{"compound": "strontium lanthanum silver germanide (SrLaAg2Ge2)", "space_group": "No. 164", "method": "r2SCAN", "energy above hull [meV/atom]": 8, "cohesive energy [eV/atom]": 3.81, "states at Fermi level [per eV per atom]": 0.51, "unenhanced Sommerfeld coefficient [mJ/(mol K²)]": 7.20, "density [g/cm³]": 6.51}
{"compound": "iridium indium boride (Ir2InB)", "space_group": "No. 44", "method": "r2SCAN", "energy above hull [meV/atom]": 83, "cohesive energy [eV/atom]": 5.92, "states at Fermi level [per eV per atom]": 0.33, "unenhanced Sommerfeld coefficient [mJ/(mol K²)]": 3.08, "density [g/cm³]": 14.94, "formation energy with spin-orbit coupling [eV/atom]": -0.189}
{"compound": "La4RuSe3", "space_group": "P2/c", "method": "r²SCAN+rVV10", "energy above hull [meV/atom]": 18, "cohesive energy [eV/atom]": 5.71, "states at Fermi level [per eV per atom]": 0.56, "unenhanced Sommerfeld coefficient [mJ/(mol K²)]": 10.56, "density [g/cm³]": 6.53}
{"compound": "intermetallic BaLa5In4", "space_group": "No. 123", "method": "r2SCAN", "energy above hull [meV/atom]": 90, "cohesive energy [eV/atom]": 3.60, "states at Fermi level [per eV per atom]": 0.62, "unenhanced Sommerfeld coefficient [mJ/(mol K²)]": 14.6, "density [g/cm³]": 6.14}